Computed values

1. monoclinic C8H20Cl4N2Pb (P21/c): r²SCAN shifted to the HSE06 gap + SOC static index of refraction (electronic only) 1.75, electronic part of the relative permittivity (εel) 3.06, refractive index n (λ = 589 nm) 1.80, long-wavelength birefringence 0.031, birefringence (λ = 589 nm) 0.046, Abbe no. 17
2. Rb2Li2Cd2SeS3 (C2): DFT-LDA (remark: doubtful: it includes the strain energy of another functional's geometry) formation enthalpy -1.11 eV per atom
3. quaternary Heusler VFeCoSi, in the unit cell of VFeCoGa: r2SCAN meta-GGA (remark: without LO-TO splitting) highest optical phonon frequency at Γ 314 cm-1
4. tetragonal ZnBeTe2 (I-42d): r2SCAN meta-GGA mean atomic volume 25.4 Å³/atom
5. monoclinic Cs2NdDySe2S2 (Pm): r²SCAN+rVV10 volumetric mass density 5.27 g/cm^3, energy above the lowest-energy combination of other phases 19 meV/atom
6. tetragonal Mg5PtIn (P4/mmm): r2SCAN meta-GGA bulk elastic modulus 57 GPa
7. H2TeO4 (P21/c): r²SCAN+rVV10 nearest-neighbour H–O distance 0.98 Å, nearest-neighbour Te–O distance 1.91 Å
8. trigonal WMoSeS3 (P3m1): HSE06 hybrid DFT calculated Eg (direct) 1.06 eV
9. CuNbO3F (P-1): r2SCAN meta-GGA Wulff shape elongation 1.43, flatness of the crystal's equilibrium form 1.23, relative area of the most exposed facet family in the Wulff construction 31 %, Wulff-averaged surface energy 0.70 J m-2, formation energy of a 5 nm nanoparticle -2.220 eV per atom, equilibrium crystal shape (ECS) sphericity Ψ 0.874
10. tetragonal ScMnCuSi2 (I-4m2): r2SCAN meta-GGA NN Si–Si separation 2.30 Å, nearest-neighbour Cu–Si distance 2.38 Å, nearest-neighbour Mn–Si distance 2.38 Å, nearest-neighbour Sc–Si distance 2.94 Å
11. Y3TaSe7 (Cmcm): r2SCAN meta-GGA formation enthalpy -1.63 eV per atom
12. tetragonal Ba2CrZrO6 (I4/mmm): r²SCAN+U energy separation to the next valence band of the same spin 0.00 eV
13. geikielite (MgTiO3) (R-3), interstitial O: r²SCAN with HSE06 band edges (remark: further charges may be stable) FWHM at 300 K of the luminescence from hole capture by a centre of charge -2 0.71 eV
14. HfTaW2Ge2 (P4mm), on the lattice of HfTaV2Ge2: r2SCAN meta-GGA calculated bandgap energy 0.00 eV
15. ErAuSn (P63mc): r2SCAN meta-GGA Re(ε) at 633 nm 24, ε″(633 nm) 28
16. rhombohedral Mg2ZrPbO6 (R3), +2% biaxial strain parallel to (0001): MACE-MPA-0+D3(BJ) (machine-learned potential) mean atomic volume 12.3 Å³/atom
17. Cu(100) (Fm-3m)/ZnAl2S4(100) (Fd-3m) junction: r²SCAN+rVV10 smallest cross-interface atomic separation 2.24 Å, interface dipole Δ -0.691 eV
18. triclinic CaGe2O5 (P-1), W incorporated on the Ca sublattice (WCa), site fraction 1/4: DFT (PBEsol) (remark: doubtful: the moment doesn't fit the electron count, so bands are partly filled on this k-mesh) total spin magnetic moment of the cell 2.944 μB, maximum local spin moment 1.450 μB
19. YMg4Rh (Pmma): r2SCAN meta-GGA bare intraband plasma frequency ħω_p 3.71 eV, lowest of the three principal unscreened plasma energies 2.64 eV, position of the lowest plasmon resonance 11.00 eV, plasmonic FOM (−Re ε/Im ε) at 633 nm 0.61, αs (opaque sample) 34 %, T_lum (film thickness 10 nm) 33 %
20. spinel MnCr2S4: Boltzmann equation in the hybrid HSE06 coherence (tunnelling) conductivity normalised to total κL at 300 K (HSE06 + BTE) 1.70 %, mode-averaged relative phonon linewidth ⟨Γ/ω⟩ (HSE06 + BTE, 300 K) 0.56 %
21. orthorhombic CsTiON (Pca21): HSE06 hybrid DFT calculated bandgap energy 3.61 eV
22. HoAlO3 (Pnma): r2SCAN meta-GGA nearest-neighbour Al–O distance 1.90 Å, nearest-neighbour Ho–O distance 2.23 Å
23. SnGe3Si10 (R3m), -2% biaxial strain in the (0001) plane: DFT (PBEsol) mean density of states in a window of roughly ±0.4 eV centred on EF 0.113 states/eV per atom, strain energy 9.362 meV/atom, average in-plane stress (σxx + σyy)/2 (tensile > 0) -3.529 GPa
24. LaMnSi3 (I4mm): PET-OMat-S (machine-learned potential) (remark: without LO-TO splitting) highest optical phonon frequency at Γ 395 cm-1